First-principles data

[r²SCAN+rVV10] monoclinic PbSn3S6 (P21/m): theoretical lowest direct energy gap with spin–orbit effects = 0.45 eV
[r²SCAN] tetragonal Ti5NbNi4 (P4/mmm): net spin moment = 0.00 μ_B/atom
[r²SCAN and HSE06] tetragonal CaSmCuO3Cl (P4/nmm): frequency of the highest polar LO mode = 654 1/cm
[r²SCAN+rVV10 with HSE06 band edges] orthorhombic Cd3TeS2 (Fdd2), fluorine-for-sulfur substitution (FS), at (0, 0, 0.64) on Wyckoff site 8a, growth optimized to form this defect: defect formation energy at the valence band maximum (q = +1) = -0.25 eV, defect formation energy at the valence band maximum (q = -1) = 2.71 eV
[r²SCAN+rVV10] HfIr3(100) [Pm-3m]/Ba2NF(10-14) [R-3m] (remark: this method failed a lab check: work of separation): work of separation W_sep = 2.38 J/m²
[r²SCAN] monoclinic Cu5Te6 (C2/m): real dielectric function ε1(633 nm) = -12, imaginary part of the relative permittivity at 633 nm = 5.2
[r²SCAN + spin-orbit coupling] cubic rubidium lead fluoride, electrons: Seebeck coefficient (1e+18 cm⁻³ doping, 900 K) = -534 μV K⁻¹, Seebeck coefficient (1e+19 cm⁻³ doping, 900 K) = -338 μV K⁻¹, Seebeck coefficient (1e+20 cm⁻³ doping, 900 K) = -160 μV K⁻¹
[r²SCAN with HSE06 band edges] tetragonal MnAlSi (I4mm), indium-for-silicon substitution (InSi), at the chemical potential limit most favorable to the defect: energy of defect formation with the Fermi level at the gap centre = 2.34 eV